Computed values

* In$_{2}$MnS$_{6}$Zr$_{2}$ (space group C2/m, #12), (010) surface plane, thickness t = 5.4 Å: r2SCAN meta-GGA (remark: not the ground state) surface ionization potential 4.8 eV
* BaLu$_{2}$Te$_{4}$ (space group Pnma, #62), (100) surface plane: r2SCAN meta-GGA surface ionization potential 4.4 eV
* FeO$_{6}$SbSr$_{2}$ (space group I4/m, #87), (110) surface plane, top layer Sr$_{2}$O$_{2}$, then O, from the bulk band edges: r2SCAN+U surface ionization potential 4.0 eV
* Cu$_{4}$P$_{8}$Si (space group I4$_{1}$/a, #88), (110) surface plane, top layer Cu, then P, Cu and P, from the bulk band edges: HSE06 hybrid DFT surface ionization potential 5.7 eV
* Al$_{2}$CS (space group P$\bar{3}$m1, #164), (0001) surface plane: r2SCAN meta-GGA surface ionization potential 5.8 eV
* monoclinic BLaO$_{3}$, (110) surface plane: r2SCAN meta-GGA surface ionization potential 6.1 eV
* NOP (space group Cc, #9), (010) surface plane: r2SCAN+rVV10 surface ionization potential 8.7 eV
* cubic Cl$_{3}$MnRb, (100) surface plane, top layer half a layer of RbCl, then MnCl$_{2}$, from the bulk band edges: HSE06 hybrid DFT surface ionization potential 6.9 eV
* ILaSe (space group R$\bar{3}$m, #166), (0001) surface plane: r2SCAN meta-GGA surface ionization potential 6.4 eV
* F$_{12}$NiSb$_{2}$ (space group P$\bar{1}$, #2), (011) surface plane, top layer F, then F and F, from the bulk band edges: r2SCAN+U+rVV10 surface ionization potential 10.8 eV
* O$_{4}$VY (space group I4$_{1}$/amd, #141), (101) surface plane, top layer Y, then 2 O, from the bulk band edges: r2SCAN meta-GGA surface ionization potential 6.0 eV
* Ba2Ru7O18 (space group P-1), (001) surface, ending in O over Ru, from the bulk band edges: r2SCAN meta-GGA surface ionization potential 5.4 eV
* SrPb2S3 (space group C2/m), (131) surface: r2SCAN+rVV10 surface ionization potential 4.6 eV
* BCuSSe (space group Cc, #9), (010) surface plane, top layer S, then B, from the bulk band edges: r2SCAN meta-GGA surface ionization potential 5.0 eV
* PRuS (space group P2$_{1}$/c, #14), (100) surface plane, thickness t = 16.0 Å: DFT-LDA surface ionization potential 5.4 eV
* Y2O2Se (space group P-3m1), (01-11) surface: r2SCAN meta-GGA surface ionization potential 4.9 eV
* CaSe2O5 (space group C2/c), (001) surface, 13.4 Å film: r2SCAN meta-GGA surface ionization potential 6.8 eV
* BaGeLi$_{2}$ (space group Pmmn, #59), (101) surface plane: r2SCAN meta-GGA surface ionization potential 2.7 eV
* Mn$_{5}$O$_{12}$Si (space group C2/m, #12), (10$\bar{1}$) surface plane: r2SCAN+U surface ionization potential 7.4 eV
* Mn2CN2S2(001) surface (space group C2/m): r2SCAN+rVV10 surface ionization potential 6.3 eV
* CoO$_{3}$Sm (space group Pnma, #62), (121) surface plane, top layer 4 O, then O, from the bulk band edges: r2SCAN+U (remark: 4f levels left out) surface ionization potential 6.8 eV
* AsGa$_{2}$In$_{2}$N$_{3}$ (space group P3m1, #156), (11$\bar{2}$0) surface plane, thickness t = 7.1 Å: r2SCAN meta-GGA surface ionization potential 5.1 eV
* GdHO$_{5}$S (space group P2$_{1}$/c, #14), (001) surface plane, top layer O, then H, 2 O and S, from the bulk band edges: r2SCAN meta-GGA surface ionization potential 8.3 eV
* AlCuSTe (space group Cc, #9), (010) surface plane, thickness t = 15.9 Å: HSE03 surface ionization potential 5.8 eV
* BrHIn (space group C2/m, #12), (001) surface plane, thickness t = 17.9 Å: MVS surface ionization potential 5.3 eV
* Sr4PtO6 (space group R-3c), (10-11) surface, ending in Sr over O, from the bulk band edges: r2SCAN meta-GGA surface ionization potential 3.9 eV
* BaSiF6 (space group R-3m), (11-20) surface: r2SCAN+rVV10 surface ionization potential 9.1 eV
* AgBiS$_{2}$ (space group R$\bar{3}$m, #166), (0001) surface plane, top layer half a layer of Ag, then S, from the bulk band edges: r2SCAN meta-GGA surface ionization potential 4.5 eV
* CuHfS$_{4}$Y (space group Imma, #74), (110) surface plane, top layer half a layer of Cu, then YHfS$_{4}$, from the bulk band edges: HSE06 hybrid DFT surface ionization potential 5.6 eV
* ordered ZnSn$_{0.5}$Ge$_{0.5}$P$_{2}$ (space group I$\bar{4}$, #82), (101) surface plane, top layer half a layer of P, then Zn, P and Ge, from the bulk band edges: HSE06 hybrid DFT surface ionization potential 5.3 eV
* Sr3BiP (space group Pnma), (100) surface, ending in 2 Sr over Bi, from the bulk band edges: r2SCAN+rVV10 surface ionization potential 2.5 eV
* LaS$_{6}$Y$_{3}$ (space group P2$_{1}$/m, #11), (100) surface plane, top layer S, then Y and S, from the bulk band edges: r2SCAN meta-GGA surface ionization potential 5.3 eV